Bi2Te3-type In₂Te₃, Au incorporated on the In sublattice, x_Au = 7.14% / r²SCAN+D3(BJ)-ATM / DOS within ~0.4 eV of E_F 0.332 states/eV per atom